Simulation summary

[r2SCAN meta-GGA] VNbCo2 in P4/mmm: conventional cell volume = 50.59 Å³, number of formula units Z = 1, volume per atom = 12.65 Å³
[r²SCAN+U] CrAgF6 in P-1: conventional cell volume (Z = 1) = 103.2 Å³, volume per atom = 12.90 Å³
[r2SCAN meta-GGA] Zr7Ba2O16 in R-3: conventional cell volume (hexagonal axes) = 988.5 Å³, number of formula units Z = 3
[r2SCAN meta-GGA] AgPtCa2 in P21/m: conventional cell volume = 195.0 Å³, number of atoms in the cell = 8
[r2SCAN meta-GGA] Sc2Ba2O5 in Ima2: conventional cell volume = 587.2 Å³, number of atoms in the cell = 36
[r2SCAN meta-GGA] SnMn4Sb3 in P-6m2: conventional cell volume = 171.4 Å³, number of atoms in the cell = 8, volume per atom = 21.42 Å³
[r²SCAN+rVV10] In2Co3P4 in P21/c: conventional cell volume = 1086 Å³, number of atoms in the cell = 72
[PET-OMat-S (machine-learned potential)] Y2Ag2Al3 in C2/m: conventional cell volume (Z = 2) = 290.2 Å³, volume per atom = 20.73 Å³
[r2SCAN meta-GGA] Co3Ru3WTa in P4mm: conventional cell volume (Z = 1) = 104.0 Å³
[r2SCAN meta-GGA] AlTi4Si7 in I-4m2: conventional cell volume (Z = 2) = 344.4 Å³
[Stillinger-Weber (force field)] Zn2CdS3 in I-4m2: conventional cell volume = 256.2 Å³, number of atoms in the cell = 12
[PET-OMATPES (a learned potential that was trained on r²SCAN), at its own relaxed structure and not DFT's] AlMnCu2 Heusler alloy: conventional cell volume = 206.1 Å³, number of atoms in the cell = 16
[PBEsol+D3(BJ)] zinc diphosphide (ZnP2) in Pna21: conventional cell volume (Z = 4) = 224.8 Å³
[r²SCAN+U] RhMnNi2O6 in R3: conventional cell volume (hexagonal axes, Z = 3) = 292.8 Å³
[DFT (PBEsol)] CoCu5 in P4/mmm: conventional cell volume = 66.81 Å³, number of atoms in the cell = 6, volume per atom = 11.13 Å³
[SevenNet-0 (machine-learned potential)] AlTiBi2O6 in Fm-3m: conventional cell volume = 477.0 Å³, number of atoms in the cell = 40
[r²SCAN+U] CrZn2O4 in Imma: conventional cell volume = 291.2 Å³, number of atoms in the cell = 28
[BEEF-vdW] NbSnSrNaO6 in F-43m: conventional cell volume (40 atoms) = 532.6 Å³
[DFT (PBEsol)] awaruite (FeNi3): conventional cell volume = 42.43 Å³, number of formula units Z = 1
[r²SCAN+SOC] Sc2LaNO2 in P-3m1: conventional cell volume = 77.40 Å³, number of atoms in the cell = 6
[r2SCAN meta-GGA] Al2Cu2ZnTe6 in P1: conventional cell volume = 317.3 Å³, number of atoms in the cell = 11
[PET-MAD-S 1.6+D3(BJ) (machine-learned potential)] rhombohedral lithium niobate in R3c: conventional cell volume (hexagonal axes) = 311.1 Å³, number of formula units Z = 6
[DFT (PBEsol)] AlGaInScS6 in Cm: conventional cell volume (20 atoms) = 425.2 Å³, volume per atom = 21.26 Å³
[SevenNet-0 (machine-learned potential)] Pt3Al in Pm-3m: conventional cell volume = 60.44 Å³, number of atoms in the cell = 4